First-principles data

TlNi3O6 [C2/m]
functional: r²SCAN+U
energy above the convex hull: 79 meV/atom
density: 6.73 g/cm3
formation energy E_f calculated with spin–orbit coupling (SOC): -0.878 eV/atom